Calculated properties

Formula, Space group, Theory, VRH shear modulus G [GPa], Isotropic Young's modulus in the Voigt–Reuss–Hill (VRH) scheme [GPa], C11 [GPa], C12 [GPa], C13 [GPa], C33 [GPa]
rhombohedral BaNiLiGa, R3m, PET-OMat-S (machine-learned potential), 10.25, 28.06, 70.11, 42.30, 19.58, 41.25
rhombohedral Co4ZnGa3, R-3m, PET-OMat-S (machine-learned potential), 80.05, 207.8, 299.4, 118.9, 96.73, 321.4